r²SCAN predicts that FePd6Pt3 (space group #11) has an energy above hull of 39 meV/atom, a cohesive energy of 4.72 eV/atom, a states at Fermi level of 1.01 per eV per atom, an unenhanced Sommerfeld coefficient of 23.9 mJ/(mol K²), a density of 14.34 g/cm³ and a formation energy with spin-orbit coupling of -0.093 eV/atom.
r²SCAN predicts that Ba2NiZn3Ge4 (space group #115) has an energy above hull of 83 meV/atom, a cohesive energy of 3.25 eV/atom, a states at Fermi level of 0.43 per eV per atom, an unenhanced Sommerfeld coefficient of 10.1 mJ/(mol K²) and a density of 6.51 g/cm³.
r²SCAN predicts that Ba2Zn7Al (space group P-4m2) has an energy above hull of 60 meV/atom, a cohesive energy of 2.01 eV/atom, a states at Fermi level of 0.64 per eV per atom, an unenhanced Sommerfeld coefficient of 15.1 mJ/(mol K²) and a density of 5.70 g/cm³.
r²SCAN gives Sc2ZnC (space group #194) an energy above hull of 139 meV/atom, a cohesive energy of 4.73 eV/atom, a states at Fermi level of 0.34 per eV per atom, an unenhanced Sommerfeld coefficient of 3.20 mJ/(mol K²) and a density of 4.09 g/cm³.
r²SCAN gives Ni3P (space group I-4) an energy above hull of 0.0 meV/atom, a cohesive energy of 4.77 eV/atom, a states at Fermi level of 0.54 per eV per atom, an unenhanced Sommerfeld coefficient of 5.04 mJ/(mol K²) and a density of 8.08 g/cm³. Experimentally, Ni3P (I-4) has a Sommerfeld coefficient of 5.76 mJ/(mol K²) (single crystal) and a density of 7.9 g/cm³ (pycnometry).
r²SCAN predicts that Co2Al3Si (space group #227) has an energy above hull of 0.0 meV/atom, a cohesive energy of 4.60 eV/atom, a states at Fermi level of 0.24 per eV per atom, an unenhanced Sommerfeld coefficient of 3.42 mJ/(mol K²) and a density of 5.04 g/cm³.
r²SCAN gives La2AuIn7 (space group P4mm) an energy above hull of 63 meV/atom, a cohesive energy of 3.31 eV/atom, a states at Fermi level of 0.28 per eV per atom, an unenhanced Sommerfeld coefficient of 6.6 mJ/(mol K²), a density of 7.96 g/cm³ and a formation energy with spin-orbit coupling of -0.509 eV/atom.
r²SCAN predicts that Ba3Mg4Sn4 (space group Immm) has an energy above hull of 24 meV/atom, a cohesive energy of 2.98 eV/atom, a states at Fermi level of 0.11 per eV per atom, an unenhanced Sommerfeld coefficient of 2.9 mJ/(mol K²), a density of 4.83 g/cm³ and a formation energy with spin-orbit coupling of -0.622 eV/atom.